- PdNiSb4 (P4/mmm): r²SCAN volume of the conventional unit cell (6 atoms) 136.4 Å³, volume per atom 22.73 Å³
- SrSnN2O8 (C2/m): r2SCAN+D3(BJ)-ATM cell volume V 277.6 Å³, number of formula units Z 2
- orthorhombic potassium lithium uranium sulfide KLiUS3 (Cmcm): r²SCAN cell volume V (24 atoms) 594.2 Å³
- monoclinic potassium thallium selenide KTl3Se2 (C2/m): r2SCAN+rVV10 unit cell volume 765.4 Å³, number of formula units Z 4, volume per atom 31.89 Å³